When BiAu₄Y (F4̄3m, No. 216) is calculated with r²SCAN, the 450 nm reflectance is 54 %, the 550 nm reflectance is 61 %, the 633 nm reflectance is 61 % and the 650 nm reflectance is 60 %.

When CrBa₂Se₄ (Pnma, No. 62) is calculated with r2SCAN+rVV10, the electron density-of-states effective mass is 1.7 m_0, the effective density of states for electrons at room temperature is 5.5e+19 per cm³, the energy separation to the next conduction band of the same spin is 0.00 eV, the E_CBM(opposite spin) − E_CBM is 0.85 eV, the effective hole mass is 0.98 m_0 and the valence-band density-of-states effective mass is 0.93 m_0.